ZrPd₈Ga₂ (C2/m) by r²SCAN → permittivity at 633 nm (ε1) -0.06, permittivity at 633 nm (ε2) 22
Y₂HfP₃ (I4/mmm) by r²SCAN → permittivity at 633 nm (ε1) 6.7, permittivity at 633 nm (ε2) 7.7
Rh2PdPt (P4mm) by r²SCAN → permittivity at 633 nm (ε1) -31, permittivity at 633 nm (ε2) 28
CaPd4Bi2 (P42/mnm) by r²SCAN → permittivity at 633 nm (ε1) -9.4, permittivity at 633 nm (ε2) 18